Simulation summary

At the DFT-r2SCAN level, triclinic Ti₅₃CdC₂₇N₂₇ [P1] shows a unit cell volume of 1065 Å³ and a number of formula units Z of 1. At the DFT-HSE06 level, tetragonal Mg₂GeSiN₄ [I4̄] shows a unit cell volume (16 atoms) of 177.1 Å³. At the optPBE-vdW level, cubic MgScPtZn [F4̄3m] shows a unit cell volume of 279.0 Å³ and a number of atoms in the cell of 16. At the DFT-PBE level, tetragonal In₃AsP₂ [P4mm] shows a unit cell volume of 137.3 Å³ and a number of formula units Z of 1. At the r²SCAN+rVV10 level, orthorhombic Ca₂BCF₃ [Cmce] shows a unit cell volume of 684.3 Å³ and a number of atoms in the cell of 56. At the DFT-r2SCAN level, triclinic Nb₉S₈ [P1] shows a unit cell volume (17 atoms) of 309.5 Å³. According to DFT-r2SCAN, tetragonal TcSn₁₆Ge₈Si₇ [P4̄] has a unit cell volume (32 atoms) of 898.6 Å³ and a volume per atom of 28.08 Å³. At the DFT-r2SCAN level, orthorhombic PaTaC₂ [Pnma] shows a unit cell volume of 220.3 Å³, a number of formula units Z of 4 and a volume per atom of 13.77 Å³. According to PET-OMat-S (machine-learned potential), Zn2SSe [R3m] has a unit cell volume (hexagonal axes, 12 atoms) of 262.6 Å³. At the DFT-PBEsol level, tetragonal BaAu₂AlSn [P4/nmm] shows a unit cell volume of 237.1 Å³, a number of formula units Z of 2 and a volume per atom of 23.71 Å³. At the DFT-r2SCAN level, tetragonal Ti₄Tc [I4/m] shows a unit cell volume of 163.4 Å³ and a number of atoms in the cell of 10. According to PET-MAD-S 1.6 (machine-learned potential), tetragonal YZnSn₂ [P4/nmm] has a unit cell volume (Z = 2) of 186.1 Å³.